First-principles data

[PBEsol] Zr2Sn (space group I4/mcm): formation energy = -0.51 eV/atom
[r²SCAN] MgAg6Au (space group P4/mmm): formation energy = -0.09 eV/atom